Computed values

DFT-PBE predicts that tetragonal WSi2 (I4/mmm) has a volume of the conventional unit cell (Z = 2) of 82.03 Å³. SevenNet-0 (machine-learned potential) predicts that Cd2HgZnS4 (P1, #1) has a volume of the conventional unit cell of 398.1 Å³ and a number of formula units Z of 2. DFT-PBE predicts that BAlN2 (P-4m2, #115) has a volume of the conventional unit cell (Z = 1) of 32.88 Å³. DFT (r2SCAN) gives Nb2Cr4Ga3C3 (C2/c, #15) a volume of the conventional unit cell (Z = 4) of 583.7 Å³. PET-OMAD-S (machine-learned potential) gives ScGaN2 (Pmmn) a volume of the conventional unit cell of 82.52 Å³ and a number of formula units Z of 2. DFT-PBEsol gives LuYO3 (P2/m, #10) a volume of the conventional unit cell (10 atoms) of 129.1 Å³. DFT (r2SCAN) gives LiCu3VTe4 (P-43m, #215) a volume of the conventional unit cell (9 atoms) of 224.0 Å³. hybrid DFT (HSE06) gives HgSn2ZnTe4 (C2/m, #12) a volume of the conventional unit cell (16 atoms) of 457.7 Å³. DFT-PBEsol gives MoCo5Al2 (R-3m, #166) (remark: doubtful) a volume of the conventional unit cell (hexagonal axes) of 279.8 Å³ and a number of formula units Z of 3. PET-OMAD-S (machine-learned potential) predicts that Ag4AlGaB2S8 (C2, #5) has a volume of the conventional unit cell (32 atoms) of 582.3 Å³. DFT (r2SCAN) predicts that Pb2SnGeS4 (Cm, #8) has a volume of the conventional unit cell of 405.1 Å³ and a number of atoms in the cell of 16. DFT (r2SCAN) gives MgZrRh2 (Fm-3m, #225) a volume of the conventional unit cell of 258.1 Å³ and a number of formula units Z of 4. DFT (r2SCAN) gives Heusler YAg2In a volume of the conventional unit cell of 336.1 Å³ and a number of formula units Z of 4. r²SCAN+rVV10 predicts that Nb2MoO6 (P42/mnm) has a volume of the conventional unit cell (18 atoms) of 209.2 Å³. r²SCAN+D3(BJ) gives LaTaO4 (lanthanum tantalate) (I4_1/amd, #141) a volume of the conventional unit cell (Z = 4) of 394.2 Å³. optB88-vdW gives Au2SiS3 (Cc, #9) a volume of the conventional unit cell of 517.9 Å³ and a number of formula units Z of 4.